{"compound": "TiNi", "space_group": "P31m", "method": "PBEsol", "unit cell volume (Z = 9) [Å³]": 234.8, "volume per atom [Å³]": 13.04}